## chromium oxide (Cr₂O₃) [R3̄c]
optB86b-vdW results
volume of the conventional unit cell (hexagonal axes, Z = 6): 285.6 Å³
volume per atom: 9.520 Å³

## In₂PSb [I4̄2d]
DFT (LDA) results
unit cell volume: 456.0 Å³
number of formula units Z: 4

## lutetium cadmium fluoride (LuCdF₅) [Cc]
PBE0 results
unit cell volume: 363.4 Å³
number of atoms in the cell: 28

## La3CuGeSe7 [P63]
HSE06+D3 results
volume of the unit cell (Z = 2): 584.2 Å³

## ordered Cd₀.₅Zn₀.₅Te [P3m1]
MACE-MPA-0 (machine-learned potential) results
unit cell volume: 398.7 Å³
number of atoms in the cell: 12
volume per atom: 33.22 Å³

## zinc blende SnC [F4̄3m]
DFT-PBEsol results
volume of the unit cell: 127.1 Å³
number of atoms in the cell: 8

## Ti₅ZnGa₂ intermetallic [I4/mmm]
DFT-PBEsol results
unit-cell volume (16 atoms): 245.6 Å³

## CdScAlSe2Te2 [C2]
DFT (r2SCAN) results
unit cell volume (Z = 2): 441.2 Å³
volume per atom: 31.52 Å³

## calcium silver aluminum germanide (CaAgAl₄Ge₂) [R3̄m]
BEEF-vdW results
volume of the conventional unit cell (hexagonal axes, 24 atoms): 505.1 Å³

## MgHg₂S₂Se [Cmc2₁]
hybrid DFT (HSE06) results
cell volume (Z = 4): 624.2 Å³

## CdRuPBi [R3m]
PET-OMAD-S (machine-learned potential) results
unit cell volume (hexagonal axes): 253.1 Å³
number of atoms in the cell: 12
volume per atom: 21.09 Å³

## neodymium scandium nitride (NdScN₂) [R3̄m]
DFT-PBE results
conventional cell volume (hexagonal axes, Z = 3): 171.7 Å³

## HfNbRuZn intermetallic [I4/mmm]
DFT (r2SCAN) results
cell volume V (16 atoms): 265.8 Å³
volume per atom: 16.61 Å³

## Au4InSn2 [Pbam]
DFT-PBEsol results
conventional cell volume: 308.8 Å³
number of atoms in the cell: 14
volume per atom: 22.06 Å³

## C₈H₁₈N₂O₄ [C2/m]
MACE-MPA-0+D3(BJ) (machine-learned potential) results
unit cell volume (Z = 2): 544.8 Å³

## ScZnCoGa intermetallic [F4̄3m]
DFT (r2SCAN) results
volume of the unit cell: 228.5 Å³
number of atoms in the cell: 16

## NaZr₂AsTe₂ [R3̄m]
DFT (r2SCAN) results
unit-cell volume (hexagonal axes, Z = 3): 454.9 Å³
volume per atom: 25.27 Å³

## NaCl-type InSe
DFT (r2SCAN) results
cell volume: 201.4 Å³
number of atoms in the cell: 8

## MgLaScCd intermetallic [F4̄3m]
DFT-PBEsol results
cell volume: 409.5 Å³
number of atoms in the cell: 16
volume per atom: 25.60 Å³

## Pd5Pt [C2/m]
DFT (r2SCAN) results
unit cell volume: 180.2 Å³
number of atoms in the cell: 12

## ZnSeO₃ [Pbca]
vdW-DF3-opt2 results
conventional cell volume (40 atoms): 535.6 Å³

## magnesium beryllium oxide (MgBe₃O₄) [P3m1]
MACE-MPA-0 (machine-learned potential) results
unit cell volume (Z = 1): 66.31 Å³
volume per atom: 8.288 Å³

## La2CuGaSi [Imm2]
DFT (r2SCAN) results
cell volume: 226.4 Å³
number of formula units Z: 2

## iridium oxide (IrO₂) [P4₂/mnm]
DFT (LDA) results
unit cell volume: 62.56 Å³
number of atoms in the cell: 6
volume per atom: 10.43 Å³

## HfMoP [P-62m]
DFT (r2SCAN) results
cell volume (9 atoms): 140.5 Å³

## NiSbTe [Pmn2₁]
hybrid DFT (HSE06) results
unit cell volume: 129.8 Å³
number of formula units Z: 2

## BaAgSi2P3 [P21/m]
DFT-PBEsol results
volume of the conventional unit cell (Z = 2): 308.4 Å³

## cesium rubidium silver fluoride (Cs₂RbAgF₆) [Fm3̄m]
DFT (r2SCAN) results
cell volume V: 827.6 Å³
number of atoms in the cell: 40

## WAl8 [I4/mmm]
MACE-MPA-0 (machine-learned potential) results
cell volume: 284.1 Å³
number of formula units Z: 2
volume per atom: 15.78 Å³

## Rb₃Te₂Se [P3]
hybrid DFT (HSE06) results
unit cell volume: 549.1 Å³
number of atoms in the cell: 12

## Sc₅As₄Te [P6₃/mmc]
DFT (r2SCAN) results
conventional cell volume (20 atoms): 428.8 Å³

## barium calcium oxide (Ba₃CaO₄) [Pm3̄m]
DFT (r2SCAN) results
unit-cell volume: 158.1 Å³
number of formula units Z: 1